Compound & Symmetry & System & Functional & Remark & Result & expt. \\
\hline
Pb$_4$HgS$_3$Se$_2$ & No. 107 & - & GGA-PBEsol & - & density of states within about 0.2 eV of the Fermi level 0.103 states/eV per atom & - \\
ilmenite LiNbO$_3$ & - & Ti$_{\mathrm{Nb}}$ center & r²SCAN with HSE06 band edges & - & zero phonon line (electron capture at charge 0) 4.34 eV; relaxation energy (electron capture at charge 0) 1.38 eV; mean phonon energy (electron capture at charge 0) 60 meV; lower bound on the Huang Rhys factor (electron capture at charge 0) 22.9; classical barrier to nonradiative capture (electron capture at charge 0) 1.59 eV; emission peak if radiative (electron capture at charge 0) 2.96 eV & - \\
Ca$_2$GeI$_6$ & No. 166 & on the lattice of Sr2GeI6 & r²SCAN+D3(BJ) & - & lowest optical phonon at the zone centre (negative if imaginary) -51.46 cm⁻¹ & - \\
KTlOs2O8 & C2/m & - & r²SCAN & - & nearest neighbours (Os–O) 1.73 Å; nearest neighbours (K–O) 2.76 Å; nearest neighbours (Tl–O) 2.80 Å & - \\
SbGa$_3$Se$_4$Te$_2$ & No. 8 & - & r²SCAN & - & volume 29.9 Å³ per atom & - \\
Pr$_3$O$_4$Br & No. 63 & - & HSE & - & formation energy -3.27 eV per atom & - \\
Rh-Ni-Ga compound Rh$_3$NiGa$_2$ & No. 65 & - & SevenNet-l3i5 (machine-learned potential) & - & lowest optical phonon at the zone centre (negative if imaginary) 76.15 cm⁻¹ & - \\
SrCaCrF7 & Pnma & (010) surface, ending in F over F and SrCaCrF3, from the bulk band edges & HSE & - & surface electron affinity 2.56 eV & - \\
2H-SiC & P63mc & - & r²SCAN & - & Frohlich coupling (hole) 0.57; Frohlich coupling (electron) 0.33 & - \\
Zn$_6$Ga$_{11}$Al$_3$Ge$_6$N$_{26}$ & No. 143 & - & r²SCAN & - & formation energy -0.58 eV per atom & - \\
cubic MgO(100)/hexagonal CdS(10$\bar{1}$0) heterojunction & - & - & r²SCAN+rVV10 with HSE06 band edges & - & valence offset (film less substrate) -0.647 eV; conduction offset (film less substrate) 3.85 eV & - \\
Ba-Au-Al compound Ba$_2$Au$_5$Al$_5$ & No. 38 & - & r²SCAN & - & shear modulus 37.7 GPa; Young's modulus 97.9 GPa; Poisson ratio 0.30; density 9.00 g/cm³; hydrostatic bulk modulus 81.1 GPa; universal anisotropy index 0.15 & - \\
CuIn$_{0.9}$Al$_{0.1}$Te$_2$ & No. 122 & disordered solid solution & r²SCAN+rVV10 & - & mean nearest neighbour distances (In–Te) 2.81 Å; mean nearest neighbour distances (Al–Te) 2.65 Å & - \\
Tl$_2$ZrBr$_2$Cl$_4$ & No. 12 & - & r²SCAN+rVV10 shifted to the HSE06 gap & - & refractive index at long wavelengths 2.06; electronic permittivity 4.25; refractive index at 589 nm 2.14; birefringence at long wavelengths 0.007; birefringence at 589 nm 0.009; Abbe number 19 & - \\
amorphous Ge–O (33.3 at.% Ge and 66.7 at.% O) & - & Ni$_{\mathrm{Ge}}$ center, mean over sites & HSE & this method missed its lab check; a learned potential made the glass & vertical level above valence band (charge -2 to -1) 3.04 eV; vertical level below conduction band (charge -2 to -1) 2.18 eV & - \\
Zr$_5$Ge$_3$ (zirconium germanide) & No. 193 & - & PBE+D3 & - & formation energy -0.88 eV per atom & - \\
Sr$_4$HfTi$_3$O$_{12}$ (strontium hafnium titanium oxide) & No. 107 & - & HSE & - & calculated band gap 3.74 eV & - \\
W-Cr-Rh-Ir compound WCrRhIr & No. 47 & - & r²SCAN & - & shear modulus 169 GPa; Young's modulus 422 GPa; Poisson ratio 0.25; density 15.8 g/cm³; hydrostatic bulk modulus 283 GPa; universal anisotropy index 0.53 & - \\
C$_2$H$_9$MnNO$_7$P$_2$ & No. 9 & - & r²SCAN+U+rVV10 shifted to the HSE06 gap & - & refractive index at long wavelengths 1.64; electronic permittivity 2.71; refractive index at 589 nm 1.66; birefringence at long wavelengths 0.013; birefringence at 589 nm 0.014; Abbe number 69 & - \\
NaCu$_2$HfCl$_8$ (sodium copper hafnium chloride) & No. 2 & - & r²SCAN+rVV10 & - & energy above hull 33 meV/atom; cohesive energy 3.77 eV/atom; density 3.51 g/cm³; formation energy with spin-orbit coupling -1.554 eV/atom & - \\
MgTe (magnesium telluride) & No. 136 & +0.5% uniaxial strain along [100] & r²SCAN+SOC & - & calculated smallest direct gap 2.884 eV & unstrained MgTe (zincblende, F-43m): band gap = 3.4 eV (direct, low temperature) \\
Rb$_3$HTe$_2$O$_8$ & No. 12 & - & r²SCAN & - & energy above hull 57 meV/atom; cohesive energy 3.63 eV/atom; density 4.03 g/cm³; formation energy with spin-orbit coupling -1.345 eV/atom & - \\
Rb$_4$VS$_4$ (rubidium vanadium sulfide) & No. 137 & - & HSE & - & calculated band gap 2.00 eV & - \\
C12H6Br2Cu2FeN8 & C2/c & - & HSE & - & calculated band gap 2.32 eV & - \\
hexagonal Tm(10$\bar{1}$1) contact on tetragonal Ca$_4$Bi$_2$O(001) & - & - & r²SCAN+rVV10 with HSE06 band edges & this method failed a lab check: a barrier's change between two metals on one substrate; 4f levels left out & electron barrier -0.03 eV; hole barrier 0.95 eV & - \\
marcasite CrSb$_2$ & - & - & r²SCAN & without LO-TO splitting & highest zone-center phonon frequency 262 cm⁻¹ & - \\
KAs (potassium arsenide) & No. 19 & - & r²SCAN+rVV10 and r²SCAN & - & electron Frohlich coupling 1.35; electron polaron binding 21 meV; electron polaron mass 0.61 m_e; hole Frohlich coupling 2.19; hole polaron binding 34 meV; hole polaron mass 1.7 m_e & - \\
wolframite-type FeVO$_4$ & No. 13 & - & r²SCAN+U & - & field gradient Vzz (Fe) -3.29 ×10²¹ V/m²; field gradient's asymmetry (Fe) 0.88; field gradient Vzz (V) 3.95 ×10²¹ V/m²; field gradient's asymmetry (V) 0.62; quadrupole coupling size (V) 4.97 MHz; highest NQR line (V) 1.02 MHz & - \\
Sr3Pd2 & R-3 & - & r²SCAN & - & field gradient Vzz (Pd) -6.88 ×10²¹ V/m²; field gradient's asymmetry (Pd) 0.20; quadrupole coupling size (Pd) 110 MHz; highest NQR line (Pd) 32.7 MHz & - \\
ZnCr2O4 & Fd-3m & - & HSE & - & sizes of the largest moments within atomic spheres (Cr) 2.46 μB & - \\
Pd-Au-In compound Pd$_4$Au$_3$In$_2$ & No. 12 & (001)-oriented surface, 8.3 Å film & MVS & doubtful & density of states within about 0.2 eV of the Fermi level 0.341 states/eV per atom & - \\
Fe-Rh-Ir compound FeRh$_2$Ir$_5$ & No. 139 & - & r²SCAN & - & states at the Fermi level 0.87 per eV per atom & - \\